Calculated properties

Task: estimate the r2SCAN+rVV10 result for orthorhombic neodymium palladium hydride NdPd3H4 [Imm2, orthorhombic].
Answer: atomic volume 10.9 Å^3/atom

Task: estimate the r²SCAN result for B20 CoSi [P213].
Answer: lowest optical-branch frequency at the BZ center (negative for an imaginary mode) 204.8 cm⁻¹

Q: What does r²SCAN give for Cu$_2$GeO$_5$ [P$\bar{1}$]?
A: The energy above the convex hull of competing phases is 69 meV atom⁻¹ and the cohesive energy of the solid is 4.24 eV atom⁻¹.

Task: estimate the r2SCAN+U result for FeP3O11 [C2/c].
Answer: energy above the ground-state hull 129 meV atom⁻¹ and ρ 2.69 g cm⁻³

Q: What does r2SCAN+rVV10 give for P63/mmc C(0001) on R-3m Sr3V2O8(0001)?
A: The shortest film–substrate distance is 3.01 Å and the interface dipole potential is 0.0698 eV.

Task: estimate the HSE06 result for Cl$_6$Cs$_3$Rb$_2$Tl [C2/m].
Answer: computed band gap 5.07 eV

Task: estimate the r2SCAN + spin-orbit coupling result for Ag$_3$Br$_6$Na$_2$Tl [C2/m].
Answer: spin-orbit-induced spin splitting in the valence band 0.00 meV, valence-band spin-splitting coefficient α 0.00 eV Å, conduction band spin-splitting energy 0.00 meV and conduction-band spin-splitting constant α 0.00 eV Å

Q: What does r2SCAN+rVV10 give for CaMgP$_2$Sr [Cmc2$_1$]?
A: The rate of change of the band gap with pressure is -83.2 meV/GPa, the computed derivative of the band gap with respect to ln V is 3.92 eV, the computed direct band gap deformation potential ∂E$_g$,dir/∂ln V is 3.14 eV and the bulk modulus B is 47.2 GPa.